Computed values

AgNO$_{3}$ (space group #167) by GGA-PBEsol → unit cell volume (hexagonal axes) 381.2 Å³, number of formula units Z 6, volume per atom 12.71 Å³
PuInSc$_{2}$O$_{8}$ (space group #65) by r²SCAN → unit cell volume 305.8 Å³, number of formula units Z 2